formula	space group	functional	result
Na2Au3Ge	R-3m	r2SCAN	total spin moment per formula unit 0.00 μB
orthorhombic Sc<sub>3</sub>Mg<sub>2</sub>Os	Cmmm	r2SCAN	net magnetic moment 0.00 μB per formula unit
cubic InGe<sub>14</sub>Sb	F-43m	r2SCAN	net moment per formula unit 0.00 μB
tetragonal LaBiO<sub>2</sub>Se	I4mm	HSE06+D3	net moment per formula unit 0.00 μB
trigonal Ba<sub>2</sub>Sn<sub>2</sub>Te<sub>3</sub>	P-3m1	vdW-DF3-opt2	magnetic moment 0.00 μB per formula unit
GeS4	P1	r2SCAN+rVV10	magnetic moment per formula unit 0.00 μB
monoclinic CoCl<sub>2</sub>	C2/m	rVV10	magnetic moment per formula unit 0.00 μB
monoclinic K<sub>3</sub>InNp<sub>2</sub>S<sub>6</sub>	C2/m	r2SCAN+rVV10	magnetic moment 8.00 μB per formula unit
orthorhombic YFeOs	Imma	r2SCAN	total magnetic moment per formula unit 2.48 μB
orthorhombic MgPuO<sub>4</sub>	Cmmm	r2SCAN	total magnetic moment per formula unit 0.00 μB
monoclinic Na<sub>2</sub>IrO<sub>3</sub>	C2/m	r2SCAN	magnetic moment 1.00 μB/formula unit
orthorhombic Y<sub>2</sub>ScCu<sub>4</sub>Ge<sub>4</sub>	Immm	r2SCAN	net magnetic moment 0.00 μB/formula unit